DFT results

r2SCAN+rVV10 run on SrRuO3(100) [Pnma] covered by Si3N4(10-10) [P31c] (remark: an idealized interface; this method failed its lab check) finished: inverse interfacial capacitance density at fixed ionic positions = 1.3 m²/F, added EOT (electronic response only) = 0.4 Å
r2SCAN+rVV10 run on VN(100) [Fm-3m] covered by MgF2(110) [P4_2/mnm] (remark: an idealized interface; this method failed its lab check) finished: inverse interfacial capacitance density at fixed ionic positions = 1.8 m²/F, added EOT (electronic response only) = 0.6 Å
r2SCAN+rVV10 run on P63mc AlN(10-10) on P42/mnm RuO2(110) (remark: an idealized interface; this method failed its lab check) finished: inverse interfacial capacitance density at fixed ionic positions = 0.5 m²/F, added EOT (electronic response only) = 0.2 Å